Simulation summary

Q: What does PBE+D3(BJ) give for La2AlGaO6 (lanthanum aluminum gallium oxide) [P4/mmm] (1/1 SL) (remark: doubtful)?
A: The hole effective mass (harmonic mean over directions) is 0.858 m_0.

Task: estimate the r2SCAN+rVV10 result for PbYCl5 (lead yttrium chloride) [Cc].
Answer: magnetization M 0.0 μ_B/atom

Q: What does HSE06+D3 give for PbGeP2S6 [P21]?
A: The theoretical VBM–CBM gap is 2.6 eV.

Task: estimate the PBEsol result for LaPt2Si2 (lanthanum platinum silicide) [P4/nmm].
Answer: DOS within ~0.4 eV of EF 0.499 states/eV per atom

Q: What does rigid-ion Morse (force field) give for ZrSnO4 (zirconium tin oxide) [Cmmm]?
A: The atomic volume is 12 A^3/atom.

Q: What does PBEsol give for CaMg3S4 [Pm-3m]?
A: The mean phonon thermal conductivity κph at a temperature of 300 K is 8.004 W/(m·K) and the direction-averaged lattice contribution to the thermal conductivity at 300 K with every element isotopically pure is 8.139 W/(m·K).

Q: What does r²SCAN give for EuSnF6 (europium tin fluoride) [Fm-3m]?
A: The density ρ is 3.80 g/cm3, the energy above the convex hull of competing phases is 64 meV atom⁻¹, the energy of cohesion is 4.60 eV/atom and the density of states at the Fermi energy is 0.18 per eV per atom.

Task: estimate the r²SCAN result for CeCoSi2 [Cmcm].
Answer: density ρ 6.38 g/cm3, energy above the convex hull of competing phases -20 meV atom⁻¹, energy of cohesion 5.24 eV/atom and density of states at the Fermi energy 0.80 per eV per atom